We ran r2SCAN meta-GGA on cubic TiCoRuSn [F-43m, No. 216] and found that its real part of the dielectric constant at a wavelength of 633 nm is 20 and its absorptive part ε2 of the complex permittivity for 633 nm light is 11.

We ran r2SCAN meta-GGA on hexagonal Hf4SiC2As [P-6m2, No. 187] and found that its real part of the dielectric constant at a wavelength of 633 nm is -0.53 and its absorptive part ε2 of the complex permittivity for 633 nm light is 19.

We ran r2SCAN meta-GGA on rhombohedral Mg2CuAu4In [R-3m, No. 166] and found that its real part of the dielectric constant at a wavelength of 633 nm is -18 and its absorptive part ε2 of the complex permittivity for 633 nm light is 21.

We ran r2SCAN meta-GGA on monoclinic PtAu2Sn4 [C2/m, No. 12] and found that its real part of the dielectric constant at a wavelength of 633 nm is -11 and its absorptive part ε2 of the complex permittivity for 633 nm light is 26.

When monoclinic PdSnAs [P2_1/c, No. 14] is calculated with r2SCAN meta-GGA, the real part of the dielectric constant at a wavelength of 633 nm is 8.6 and the absorptive part ε2 of the complex permittivity for 633 nm light is 28.

We ran r2SCAN meta-GGA on La2CuGa3 [Fmmm] and found that its real part of the dielectric constant at a wavelength of 633 nm is 3.5 and its absorptive part ε2 of the complex permittivity for 633 nm light is 13.

When rhombohedral Cr2RhC [R3m, No. 160] is calculated with r2SCAN meta-GGA, the real part of the dielectric constant at a wavelength of 633 nm is -11 and the absorptive part ε2 of the complex permittivity for 633 nm light is 34.

When cubic MnFe7 [Im-3m, No. 229] is calculated with r2SCAN meta-GGA, the real part of the dielectric constant at a wavelength of 633 nm is -0.09 and the absorptive part ε2 of the complex permittivity for 633 nm light is 15.

We ran r2SCAN meta-GGA on orthorhombic Y3Ni6Sn5 [Immm, No. 71] and found that its real part of the dielectric constant at a wavelength of 633 nm is -0.57 and its absorptive part ε2 of the complex permittivity for 633 nm light is 14.

We ran r2SCAN meta-GGA on cubic Mg4Rh7As6 [Im-3m, No. 229] and found that its absorptive part ε2 of the complex permittivity for 633 nm light is 27.

We ran r2SCAN+rVV10 on TlSn2Cl6 [C2/m] and found that its real part of the dielectric constant at a wavelength of 633 nm is 2.1 and its absorptive part ε2 of the complex permittivity for 633 nm light is 0.16.

We ran r2SCAN meta-GGA on orthorhombic SrNiP2 [Cmcm, No. 63] and found that its real part of the dielectric constant at a wavelength of 633 nm is -0.33 and its absorptive part ε2 of the complex permittivity for 633 nm light is 11.

We ran r2SCAN meta-GGA on orthorhombic TaMo3 [Cmmm, No. 65] and found that its real part of the dielectric constant at a wavelength of 633 nm is -2.2 and its absorptive part ε2 of the complex permittivity for 633 nm light is 24.

When tetragonal Ti2Ir6B [P4/mmm, No. 123] is calculated with r2SCAN meta-GGA, the real part of the dielectric constant at a wavelength of 633 nm is 29 and the absorptive part ε2 of the complex permittivity for 633 nm light is 33.

When tetragonal MgZr4 [I4/m, No. 87] is calculated with r2SCAN meta-GGA, the real part of the dielectric constant at a wavelength of 633 nm is -6.7 and the absorptive part ε2 of the complex permittivity for 633 nm light is 22.

We ran r2SCAN meta-GGA on tetragonal Mg2AgGa2 [P4/mbm, No. 127] and found that its real part of the dielectric constant at a wavelength of 633 nm is -14 and its absorptive part ε2 of the complex permittivity for 633 nm light is 32.